melilite-type Be2Y2SiO7 was studied in r²SCAN (remark: signs depend on the cell's orientation), where its linear electro-optic coefficient r41 equals -0.42 pm/V and its linear electro-optic coefficient r63 equals -0.23 pm/V.

AlIrHfMg (F-43m) was studied in r²SCAN (remark: signs depend on the cell's orientation), where its linear electro-optic coefficient r41 equals -0.39 pm/V.

Within r²SCAN, Zn2Sr2O2SeS (P3m1) (remark: signs depend on the cell's orientation) is found to have a linear electro-optic coefficient r33 of -2.86 pm/V, a linear electro-optic coefficient r51 of -0.41 pm/V, a linear electro-optic coefficient r13 of -0.37 pm/V and a linear electro-optic coefficient r22 of 0.08 pm/V.

SnNa4O3 (Cc) was studied in r²SCAN (remark: signs depend on the cell's orientation), where its linear electro-optic coefficient r51 equals 2.58 pm/V, its linear electro-optic coefficient r13 equals 2.52 pm/V, its linear electro-optic coefficient r31 equals -1.32 pm/V, its linear electro-optic coefficient r53 equals -1.11 pm/V, its linear electro-optic coefficient r11 equals -0.92 pm/V and its linear electro-optic coefficient r23 equals -0.59 pm/V.

Within r²SCAN, AlNaO2 (P41212) (remark: signs depend on the cell's orientation) is found to have a linear electro-optic coefficient r41 of -0.14 pm/V.